DFT-HSE06 run on 4H-SiC (P63mc), B on C's site next to a vacancy of Si (remark: B_C–v_Si(-1) can rearrange into a lower defect; B_C–v_Si can rearrange into a lower defect) finished: total magnetic moment in charge state -1 = 2 μB
r2SCAN+rVV10 run on Rb4LaCe3S8 (R-3m) finished: net magnetic moment μ = 0.2 μB per atom
r2SCAN+rVV10 run on Sc2Pt3Al (R-3m, no. 166), neutral aluminum-on-platinum antisite defect, 24-atom supercell finished: density of electronic states g(E) within roughly 0.4 eV on either side of the Fermi level = 0.495 states/eV per atom
DFT-r2SCAN run on Cu2PdAlSe4 (I-42m, no. 121) finished: Cu 3d PDOS at E_F (states/eV/Cu atom) = 0.36, Pd 4d PDOS at E_F (states/eV/Pd atom) = 1.18, Al 3p PDOS at E_F (states/eV/Al atom) = 0.081, Se 4p PDOS at E_F (states/eV/Se atom) = 0.58
r2SCAN+rVV10 run on C6H12Li2O12S2 (P-1, no. 2) finished: ΔE_hull = 104 meV per atom, atomisation energy per atom = 4.48 eV atom⁻¹, mass per unit volume = 1.96 g/cc
DFT-r2SCAN run on La2Cu2O5 (C2/m, no. 12), temp. 300 K finished: phonon thermal conductivity = 5.2 W m⁻¹ K⁻¹, isotopically pure lattice thermal conductivity = 5.2 W m⁻¹ K⁻¹, κ_L at 100 nm grain size = 3.5 W m⁻¹ K⁻¹, lattice contribution to the thermal diffusivity = 2.1 mm²/s, constant-volume heat capacity = 2.49 MJ/(m³ K), heat-capacity-weighted relative anharmonic linewidth (% of phonon frequency) = 2.8
r2SCAN+rVV10 run on HAsO3 (P21/c, no. 14) finished: mean Bader effective charge Q_B of H = 0.65 e, mean Bader effective charge Q_B of As = 2.84 e, mean Bader effective charge Q_B of O = -1.16 e
DFT-r2SCAN run on Sr2UHfP4 (P2/m, no. 10) finished: net magnetic moment μ = 0.2 μB per atom
r2SCAN+D3(BJ)-ATM run on ZrSn4S10 (C2/m), sheet, 1 layer finished: cleavage energy E_cl = 0.2 J/m2
r2SCAN+rVV10 run on K5CoO2Te (P4/mmm, no. 123) finished: 5s-projected electron count per Te site in the occupied bands = 1.8, centre of gravity of the occupied Te 5s states with respect to the top of the valence band = -10.64 eV, 5p-projected electron count per Te site in the occupied bands = 5.3, centre of gravity of the occupied Te 5p states with respect to the top of the valence band = -2.22 eV
DFT-r2SCAN run on HfTiRh4Zn2 (P4/mmm) finished: Hf 5d PDOS at E_F (states/eV/Hf atom) = 0.15, Ti 3d PDOS at E_F (states/eV/Ti atom) = 0.29, Rh 4d PDOS at E_F (states/eV/Rh atom) = 0.095, Zn 3d PDOS at E_F (states/eV/Zn atom) = 0.003
DFT-r2SCAN run on Co3Ni12Ga (Im-3m, no. 229) finished: mass per unit volume = 9.19 g/cc, formation energy with respect to competing phases = 21 meV per atom, atomisation energy per atom = 4.61 eV atom⁻¹, DOS at the Fermi level = 0.93 per eV per atom
DFT-r2SCAN run on MgPd4Ga2 (Cc) finished: average Bader volume per Mg atom = 5.6 Å³, average Bader volume per Pd atom = 19.1 Å³, average Bader volume per Ga atom = 12.5 Å³
DFT-r2SCAN run on Hf3VIr12 (P4/mmm), 193Ir Mössbauer spectrum finished: mean IS (vs. metallic Ir) = 0.58 mm/s
DFT-r2SCAN run on Ti2CuSi2 (C2/m, no. 12) finished: formation energy = -0.6 eV atom⁻¹
DFT-HSE06 run on Al4CO4 (Cmc21, no. 36), under +2.25% shear between [010] and [100] finished: mean nearest-neighbour distance = 1.799 angstrom, shortest center-to-vertex distance in the Al coordination polyhedron = 1.749 angstrom, first-shell Al bond distance (max.) = 1.955 angstrom
DFT-r2SCAN run on Ti3Rh2Pt (P4/mmm, no. 123) (remark: metallic, and in good metals electrons carry most of the heat) finished: B/G = 2.94, longitudinal speed of sound = 5.34 km s⁻¹, transverse sound velocity = 2.58 km s⁻¹, mean acoustic wave velocity = 2.90 km s⁻¹, Debye characteristic temperature = 350 K, κ_min = 0.96 W m⁻¹ K⁻¹
DFT-r2SCAN run on NiCuZnGa (P4mm) finished: maximum ρλ over the transport axes = 8.23 ×10⁻¹⁶ Ω m²
r2SCAN+rVV10 run on BaLaAuS3 (Cmcm, no. 63) finished: ΔE_hull = 27 meV per atom, atomisation energy per atom = 5.14 eV atom⁻¹, mass per unit volume = 6.16 g/cc, formation energy with SOC = -1.890 eV atom⁻¹
DFT-r2SCAN run on CoRuSi (P4/nmm) finished: C_abs/V of a small sphere in water (400–700 nm) = 14 μm²/μm³, C_abs/V of a small sphere in water (700–1350 nm) = 5.0 μm²/μm³
r2SCAN+rVV10 with HSE06 band edges run on MgCd4Te5 (R3m), interstitial Cd, in the growth that favours it most finished: formation energy at the VBM for charge state +2 = -0.63 eV, formation energy at the VBM for charge state 0 = 2.27 eV
DFT-r2SCAN run on NaSr2LaTi4O12 (P-42m, no. 111) finished: 5d-projected electron count per La site in the occupied bands = 1.1, centre of gravity of the occupied La 5d states with respect to the top of the valence band = -3.00 eV, 4f-projected electron count per La site in the occupied bands = 0.2, centre of gravity of the occupied La 4f states with respect to the top of the valence band = -1.91 eV, 3d-projected electron count per Ti site in the occupied bands = 2.0, centre of gravity of the occupied Ti 3d states with respect to the top of the valence band = -3.40 eV
r2SCAN + SOC run on PbFCl-type NdSeF finished: intrinsic Seebeck coefficient at 600 K = -174 μV/K, intrinsic Seebeck coefficient at 900 K = -197 μV/K
PET-MAD-S 1.6 (machine-learned potential) run on Cu2Ga2SeTe3 (Cm) finished: incompressibility = 53 GPa
DFT-r2SCAN run on Ti3Au4In (P4/mmm) finished: Ti–Au nearest-neighbor distance = 2.83 angstrom, Au–In nearest-neighbor distance = 2.92 angstrom
DFT-r2SCAN run on Pd8Al2Se (C2/m, no. 12) finished: 4d-projected electron count per Pd site in the occupied bands = 9.3, palladium 4d band centre (filled states only, Fermi level at zero) = -2.91 eV, 3p-projected electron count per Al site in the occupied bands = 2.0, aluminum 3p band centre (filled states only, Fermi level at zero) = -3.89 eV, 4p-projected electron count per Se site in the occupied bands = 4.2, selenium 4p band centre (filled states only, Fermi level at zero) = -5.56 eV
DFT-r2SCAN run on AgAlTe2 (P-4m2, no. 115) finished: formation energy = -0.4 eV atom⁻¹
DFT-r2SCAN run on DyAlO3 (Pnma), at 300 K finished: cubic anharmonicity of the forces at classical thermal amplitudes as a percentage of the harmonic term = 12, percent of heat-carrying phonon scattering due to four-phonon processes = 5, coherences' conductivity κ_C as a percentage of total lattice thermal conductivity = 5
r2SCAN+U run on CaInUCl6 (P-31c, no. 163) finished: EFG tensor eigenvalue V_zz for Ca = 0.30 ×10²¹ V/m², EFG asymmetry parameter η at the Ca site = 0.00, modulus of the calcium nuclear quadrupole coupling e²Qq/h = 0.293 MHz, Ca NQR frequency ν_NQR (highest line) = 0.063 MHz, EFG tensor eigenvalue V_zz for In = 0.21 ×10²¹ V/m², EFG asymmetry parameter η at the In site = 0.00
DFT-r2SCAN run on Y2Ir2Si2C (C2/m, no. 12) finished: 4d-projected electron count per Y site in the occupied bands = 2.2, yttrium 4d band centre (filled states only, Fermi level at zero) = -3.16 eV, 5d-projected electron count per Ir site in the occupied bands = 7.7, iridium 5d band centre (filled states only, Fermi level at zero) = -4.36 eV, 3p-projected electron count per Si site in the occupied bands = 2.9, silicon 3p band centre (filled states only, Fermi level at zero) = -4.21 eV
r2SCAN + SOC run on Ba3SnO5 (I4/mcm, no. 140), hole carriers finished: Seebeck coefficient α for a doping density of 1e+18/cm³ at 600 K = 801 μV/K, Seebeck coefficient α for a doping density of 1e+19/cm³ at 600 K = 603 μV/K, Seebeck coefficient α for a doping density of 1e+20/cm³ at 600 K = 404 μV/K, Seebeck coefficient α for a doping density of 1e+21/cm³ at 600 K = 205 μV/K
DFT-r2SCAN run on Zr3Fe2Pd2As4 (Pm, no. 6) finished: Zr 4d PDOS at E_F (states/eV/Zr atom) = 0.28, Fe 3d PDOS at E_F (states/eV/Fe atom) = 0.27, Pd 4d PDOS at E_F (states/eV/Pd atom) = 0.087, As 4s PDOS at E_F (states/eV/As atom) = 0.004, As 4p PDOS at E_F (states/eV/As atom) = 0.065